## BiTeAt (P3m1, no. 156)
r2SCAN+rVV10 results
unit cell volume (3 atoms): 118.2 Å³
volume per atom: 39.41 Å³

## GaSb
PET-MAD-S 1.6 (machine-learned potential) results
unit-cell volume (8 atoms): 231.3 Å³
volume per atom: 28.92 Å³

## BaZnSb2O5 (C2/c, no. 15)
DFT (r2SCAN) results
cell volume (Z = 4): 642.6 Å³
volume per atom: 17.85 Å³

## NaLiZnTe2 (P3m1, no. 156)
SevenNet-0+D3(BJ) (machine-learned potential) results
conventional cell volume: 124.9 Å³
number of formula units Z: 1
volume per atom: 24.99 Å³

## CoFeSe3 (C2/m, no. 12)
r2SCAN+rVV10 results
unit cell volume: 353.0 Å³
number of formula units Z: 4

## Ag3F8 (P2_1/c, no. 14)
r2SCANh results
conventional cell volume (Z = 2): 298.8 Å³

## W3VS8 (Pmm2)
GFN1-xTB (tight binding) results
unit cell volume: 198.3 Å³
number of formula units Z: 1
volume per atom: 16.52 Å³

## Zr2PdSi2 (Immm)
SOGGA results
unit cell volume (Z = 2): 165.3 Å³

## zinc-blende GaAs (F-43m)
DFT (r2SCAN) results
conventional cell volume (Z = 4): 181.8 Å³

## Ni2CuIn (P4/mmm, no. 123)
hybrid DFT (HSE06) results
unit-cell volume: 52.23 Å³
number of atoms in the cell: 4

## Pd8AgAs2 (Cm, no. 8)
DFT (r2SCAN) results
unit cell volume: 345.4 Å³
number of atoms in the cell: 22

## Al3Ni (Pm-3m)
EAM (force field) results
unit-cell volume (Z = 1): 61.56 Å³

## In4(P2S6)3 (P2_1/c, no. 14)
LAK results
unit cell volume: 1329 Å³
number of formula units Z: 2

## ZrPtSb (F-43m)
DFT (r2SCAN) results
unit cell volume: 264.8 Å³
number of formula units Z: 4
volume per atom: 22.07 Å³

## Cs2LiAlP2 (Ibam, no. 72)
r2SCAN+rVV10 results
cell volume V: 637.9 Å³
number of formula units Z: 4

## YSnF7 (P2_1/c, no. 14)
DFT (r2SCAN) results
cell volume V (36 atoms): 523.1 Å³
volume per atom: 14.53 Å³

## GeSi2 (P3m1, no. 156)
PW91 results
cell volume: 131.3 Å³
number of formula units Z: 2
volume per atom: 21.89 Å³

## Ga2Se5 (Pnnm, no. 58)
r2SCANh results
unit cell volume: 363.0 Å³
number of formula units Z: 2

## ScZrRuZn (F-43m, no. 216)
DFT (r2SCAN) results
unit cell volume: 281.6 Å³
number of formula units Z: 4

## ordered Mg0.5Zn0.5Ti (P4mm, no. 99)
hybrid DFT (HSE06) results
volume of the unit cell: 69.62 Å³
number of atoms in the cell: 4

## FeNi5 (Cmmm, no. 65)
SevenNet-l3i5 (machine-learned potential) results
cell volume V: 131.1 Å³
number of formula units Z: 2

## K3CdB5O10 (P2_1/c, no. 14)
HSEsol results
remark: it relaxed far from the starting structure
volume of the conventional unit cell: 1065 Å³
number of atoms in the cell: 76
volume per atom: 14.01 Å³

## CrReCo2P2 (Pmn2_1, no. 31)
PET-OMat-S (machine-learned potential) results
cell volume V (12 atoms): 138.4 Å³

## InP
rSCAN results
unit cell volume: 204.6 Å³
number of atoms in the cell: 8

## Ba2CdTl2Pb (P3m1, no. 156)
DFT (r2SCAN) results
unit cell volume (6 atoms): 205.6 Å³

## MnFe4Ge (Cmmm, no. 65)
DFT (r2SCAN) results
volume of the unit cell: 147.2 Å³
number of formula units Z: 2
volume per atom: 12.27 Å³

## Zn2CdSe3 (Cmc2_1, no. 36)
MACE-MPA-0+D3(BJ) (machine-learned potential) results
unit cell volume (24 atoms): 592.8 Å³
volume per atom: 24.70 Å³

## KLiZnO2 (Pnma, no. 62)
DFT (r2SCAN) results
unit cell volume (20 atoms): 271.8 Å³

## Pb3Zn4S4 (P3m1, no. 156)
DFT (PBEsol) results
unit cell volume (11 atoms): 253.1 Å³

## D023 TiAl3
PET-OMat-S (machine-learned potential) results
volume of the unit cell (Z = 4): 252.9 Å³
volume per atom: 15.81 Å³

## NaYBi2O6 (R3)
BLYP results
unit cell volume (hexagonal axes, 30 atoms): 479.7 Å³

## AgSn2TeSe3 (R-3m, no. 166)
r2SCAN+rVV10 results
unit-cell volume (hexagonal axes): 1158 Å³
number of atoms in the cell: 42
volume per atom: 27.56 Å³